When C$_2$H$_3$HgClN (space group P2$_1$/m) is calculated with vdW-DF-cx (remark: doubtful: it includes the strain energy of another functional's geometry), the E$_f$ is 0.02 eV atom⁻¹.
We ran r²SCAN on FeSi$_4$P$_4$ (space group P1) and found that its average electron effective mass is 0.60 m0.
We ran WC on NaSbV$_4$O$_{12}$ (space group P-1) (+3% biaxial strain in the (001) plane, other dimensions held) and found that its calculated VBM–CBM gap is 1.58 eV.
We ran HSE06 on Bi$_3$SbS$_6$ (space group Cmc2$_1$) and found that its calculated smallest valence-to-conduction band separation at the same k-point is 1.91 eV, its calculated SOC-corrected band gap is 1.13 eV and its calculated E$_g$^dir (with SOC) is 1.27 eV.
We ran r²SCAN on Pd$_3$Cu (space group Imm2) and found that its width of the hyperbolic frequency range is 0.00 eV and its ⟨ε$_2$^inter⟩ (800–2500 nm) is 42.
When C$_{16}$H$_{22}$Fe$_3$N$_2$O$_{20}$P$_4$ (space group P-1) is calculated with r²SCAN+rVV10, the partial DOS of N 2p states at E$_F$ per eV and N atom is 0.57, the partial DOS of H 1s states at E$_F$ per eV and H atom is 0.002, the partial DOS of Fe 3d states at E$_F$ per eV and Fe atom is 1.51, the partial DOS of C 2p states at E$_F$ per eV and C atom is 0.24, the partial DOS of P 3p states at E$_F$ per eV and P atom is 0.008 and the partial DOS of O 2p states at E$_F$ per eV and O atom is 0.013.
When LaMg$_3$Pd (space group P2$_1$/m) is calculated with r²SCAN, the width of the hyperbolic frequency range is 0.00 eV and the ⟨ε$_2$^inter⟩ (800–2500 nm) is 49.
We ran r²SCAN on Mn$_5$Fe$_5$Si$_6$ (space group Amm2) (no spin) and found that its D$_{calc}$ is 6.99 g/cm3, its cohesive energy (E$_{coh}$) is 4.26 eV atom⁻¹ and its N(E$_F$) is 0.85 per eV per atom.
We ran DD-RSH-CAM on Li incorporated on the Mg sublattice in Ba$_2$MgGa$_2$P$_4$ (space group C2/m) and found that its charge-state transition level (+1/-1) referenced to the VBM is 0.64 eV and its charge-state transition level (+1/-1) under the CBM is 0.33 eV.
We ran r²SCAN + spin-orbit coupling on electrons in RhSeF (space group P3m1) (remark: The undoped crystal's own electrons and holes change the coefficient by 10 μV/K or more up to 10¹⁸ per cm³ at 900 K, and the second set's often at heavier doping and lower temperature too. Those values hang on the gap, and on giving electrons and holes the same relaxation time. r2SCAN usually makes a gap too narrow. HSE06 gives these bands a gap of 1.67 eV) and found that its S (300 K, doping 1e+18 cm⁻³) is -533 μV K⁻¹, its S (300 K, doping 1e+19 cm⁻³) is -338 μV K⁻¹, its S (300 K, doping 1e+20 cm⁻³) is -167 μV K⁻¹ and its S (300 K, doping 1e+21 cm⁻³) is -70 μV K⁻¹.
When ScHf$_3$Ge$_4$ (space group Pm) is calculated with r²SCAN, the DOS at E$_F$ with SOC is 0.44 per eV per atom.
We ran r²SCAN on MnTiVSe$_4$ (space group Cm) (at 300 K) and found that its lattice thermal conductivity along the a axis within a single 100 nm grain is 1.6 W/m-K, its κ$_L$ ∥ b (within one 100 nm grain) is 3.1 W/m-K and its grain-interior phonon thermal conductivity parallel to c at 100 nm grain size is 2.1 W/m-K.
When La$_5$InGa$_4$ (space group P4/mmm) is calculated with r²SCAN, the main component V$_{zz}$ of the EFG tensor at In is -2.11 ×10²¹ V/m², the (V$_{xx}$ − V$_{yy}$)/V$_{zz}$ at the In site is 0.00, the magnitude of e²qQ/h at the In site is 39.4 MHz and the highest-frequency In NQR line is 6.56 MHz.
When La$_5$NiRe$_3$O$_{16}$ (space group P-1) is calculated with r²SCAN+U, the T$_{Curie}$ is 21 K, the mean-field ordering temperature is 62 K, the T$_{CW}$ is -78 K and the spin-wave bandwidth is 18 meV. Experimentally, it has a Curie-Weiss temperature of -217 K (pillared perovskite).
We ran r²SCAN on La$_2$TiPd$_4$Sb$_3$ (space group P-4m2) and found that its resistivity–mean free path product along the worst axis is 111 ×10⁻¹⁶ Ω m² and its spin polarization of the current is -12 %.
When wurtzite CdTe (space group P6$_3$mc) (-0.5% uniaxial strain along [0001]) is calculated with PBEsol, the lowest optical-branch frequency at the BZ center (negative for an imaginary mode) is 26.21 1/cm.